Crystal  Space group  Method  Result  lab value
Ag2Ga2TeS3  C2, monoclinic  r²SCAN  max. EO coefficient r_ij 5.79 pm/V; largest product of the cubed refractive index and the Pockels coefficient 112 pm/V; largest n³r divided by the dielectric constant along the field 10.9 pm/V  -
Ga8As7P  F-43m  r²SCAN  max. EO coefficient r_ij 2.48 pm/V; largest product of the cubed refractive index and the Pockels coefficient 93.9 pm/V; largest n³r divided by the dielectric constant along the field 7.09 pm/V; refractive index (RI) 3.356  GaAs0.875P0.125 (alloy, F-43m): refractive index 3.41 (polycrystal, at 1030 nm, 300 K, Se- or Te-doped, n~1e18 cm-3)
As2SO6  P2_12_12, orthorhombic  r2SCAN and r2SCAN+rVV10  max. EO coefficient r_ij 4.03 pm/V; largest product of the cubed refractive index and the Pockels coefficient 23.5 pm/V; largest n³r divided by the dielectric constant along the field 2.89 pm/V  -
Cd4Te3Se  R3m, rhombohedral  r2SCAN and r2SCAN+rVV10  max. EO coefficient r_ij 6.20 pm/V; largest product of the cubed refractive index and the Pockels coefficient 125 pm/V; largest n³r divided by the dielectric constant along the field 11.9 pm/V  -
GaAlP2S8  P222, orthorhombic  r2SCAN and r2SCAN+rVV10  max. EO coefficient r_ij 0.33 pm/V; largest product of the cubed refractive index and the Pockels coefficient 2.42 pm/V; largest n³r divided by the dielectric constant along the field 0.40 pm/V  -
K3Ta3O6(BO3)2  P-62m  r²SCAN  max. EO coefficient r_ij 0.87 pm/V; largest product of the cubed refractive index and the Pockels coefficient 6.43 pm/V; largest n³r divided by the dielectric constant along the field 0.32 pm/V  -
CaTeO3  P21  r²SCAN  max. EO coefficient r_ij 2.55 pm/V; largest product of the cubed refractive index and the Pockels coefficient 15.7 pm/V; largest n³r divided by the dielectric constant along the field 1.55 pm/V  -